Calculated properties

[MGGAC] BaCaSn₃O₈ in Cm: electron effective mass = 0.38 m₀
[DFT (r2SCAN)] Al₃NP₂ in Imm2: electron effective mass = 0.36 m₀